First-principles data

Q: What does r2SCAN give for lithium scandium chloride (Li₃ScCl₆) (space group C2/m)?
A: The magnetic moment is 0.00 μB/formula unit.

Task: estimate the PBE result for layered lithium chromium oxide (remark: not the ground state).
Answer: magnetic moment 3.0 μB/formula unit

Task: estimate the PBEsol result for EuAg2Zn2 (space group I4/mmm) (remark: another spin order may be lower).
Answer: magnetic moment 7.12 μB/formula unit

Task: estimate the r2SCAN+rVV10 result for Th3IrTe2 (space group C2/m).
Answer: magnetic moment 0.00 μB/formula unit